| Crystal | Space group | System | Theory | Remark | Result |
|---|---|---|---|---|---|
| Ba2ZrS4 | I4/mmm | Nb on Zr's site | r²SCAN+rVV10 with HSE06 band edges | further charges may be stable; The perfect crystal gains by a distortion that a defect or a carrier set off in another calculation, so it is probably unstable at 0 K, and these numbers are for the undistorted form | 0–0 transition energy for hole capture starting from charge state 0 0.98 eV; lattice relaxation energy for hole capture by the 0 charge state 0.31 eV; ⟨ħω⟩ (h⁺ capture, initial q = 0) 31 meV; lower limit of the Huang-Rhys parameter for hole capture at q = 0 10.3; classical barrier for nonradiative hole capture in charge state 0 0.35 eV; free-to-bound emission peak (radiative hole capture, initial q = 0) 0.67 eV |
| Cs3Bi2Br9 | P-3m1 | Mg substitutional on Bi (Mg_Bi) | r²SCAN+rVV10 with HSE06 band edges | further charges may be stable | ZPL position for electron capture by a center of charge 0 1.95 eV; relaxation energy E_rel (electron capture, initial charge 0) 1.36 eV; mean phonon energy Eph for capture of an electron by the 0 charge state 17 meV; lower bound to the Huang-Rhys S factor for electron capture at a centre in charge state 0 79.0; classical electron capture barrier for charge state 0 0.07 eV |